First-principles data

formula	space group	system	method	remark	result
C10H16O10Zn	P-1, No. 2	holes	HSE06 with spin–orbit coupling	The holes are so heavy that they may hop rather than move in bands, which the calculation assumes	thermopower S with 1e+18 carriers/cm³ at 900 K 740 μV/K; thermopower S with 1e+19 carriers/cm³ at 900 K 542 μV/K; thermopower S with 1e+20 carriers/cm³ at 900 K 342 μV/K; thermopower S with 1e+21 carriers/cm³ at 900 K 135 μV/K
Pa2SrBa3N6	C2/m, No. 12	-	r²SCAN with spin–orbit coupling	-	r2SCAN-calculated gap including spin-orbit effects 0.08 eV
In2AgNi	Imm2, No. 44	-	mBEEF	doubtful: it includes the strain energy of another functional's geometry	enthalpy of formation -0.08 eV/atom
Ga2AgSr	Cmcm, No. 63	-	r2SCAN meta-GGA	-	N_4d(EF) of Sr in states/(eV·Sr atom) 0.35; N_4d(EF) of Ag in states/(eV·Ag atom) 0.049; N_4s(EF) of Ga in states/(eV·Ga atom) 0.044; N_4p(EF) of Ga in states/(eV·Ga atom) 0.39
Cs(UO2)2(C2O4)2(OH)·H2O	P21/m, No. 11	-	r²SCAN+U	-	VB1–VB2 splitting 0.00 eV
Pb4P5N3	R3, No. 146	-	OFR2	-	density of electronic states g(E) within roughly 0.4 eV on either side of the Fermi level 0.339 states/eV per atom
TiO2(101) [I41/amd] with a rhombohedral Bi4Se3(0001) overlayer	-	-	r²SCAN+rVV10 with HSE06 band edges	this method failed a lab check: a barrier's change between two metals on one substrate	n-type SBH 0.23 eV; p-type SBH 3.36 eV
AgMnAs2O7	C2	-	r²SCAN+U	-	Ag 4d PDOS per atom integrated over occupied states 9.8; occupied Ag 4d band centre relative to the VBM -1.45 eV; Mn 3d PDOS per atom integrated over occupied states 4.9; occupied Mn 3d band centre relative to the VBM -4.10 eV; As 4s PDOS per atom integrated over occupied states 0.5; occupied As 4s band centre relative to the VBM -10.23 eV
Sb4Se3	R-3m, No. 166	-	r²SCAN with spin–orbit coupling	The undoped crystal's own electrons and holes change the coefficient by 10 μV/K or more up to 10¹⁹ per cm³ at 300 K, up to 10²⁰ at 600 K and up to 10²⁰ at 900 K, and the second set's often at heavier doping and lower temperature too. Those values, of which some even have their sign reversed, hang on the gap, and on giving electrons and holes the same relaxation time. r2SCAN usually makes a gap too narrow. HSE06 gives these bands a gap of 0.04 eV	S (undoped, τ ∝ 1/DOS, 300 K) 113 μV/K; S (undoped, τ ∝ 1/DOS, 600 K) 68 μV/K; S (undoped, τ ∝ 1/DOS, 900 K) 42 μV/K
ZnPdRu2Sc4	R-3m, No. 166	-	r2SCAN meta-GGA	-	absolute value of the nuclear quadrupole coupling constant of palladium 8.53 MHz; highest zero-field quadrupole resonance frequency of the Pd nuclei 2.56 MHz; main component Vzz of the EFG tensor at Zn -0.21 ×10²¹ V/m²; quadrupole asymmetry parameter for zinc 0.00; absolute value of the nuclear quadrupole coupling constant of zinc 0.605 MHz; highest zero-field quadrupole resonance frequency of the Zn nuclei 0.182 MHz
NiGeS3	Amm2, No. 38	-	r²SCAN+rVV10	-	a-axis hole mass mh,a 1.8 m₀; hole eff. mass (b direction) 1.8 m₀; hole effective mass along [001] 3.0 m₀
Zr3NiPt2In2Sb	Imm2	-	r2SCAN meta-GGA	-	net spin moment 0.00 Bohr magnetons per atom
HgC4N2H4Br2	C2/m, No. 12	-	r²SCAN+rVV10 shifted to the HSE06 gap	-	refractive index approximately perpendicular to (001) at a wavelength of 589 nm 1.92; nb(589 nm) 1.96; refractive index at 589 nm for light polarized at 6° to a 2.17
GaInS3	Cmc21, No. 36	Ga-site vacancy, growth conditions most conducive to defect formation	r²SCAN+rVV10 with HSE06 band edges	further charges may be stable	defect formation enthalpy with the Fermi energy at midgap 2.14 eV
Sc6Co2Cu	Immm	-	r2SCAN meta-GGA	-	highest spin moment in any atom-centred sphere 0.62 μB
iron monoselenide	P63/mmc, No. 194	-	DFT-LDA	-	spin polarisation of the electronic states near the Fermi level -38.76 %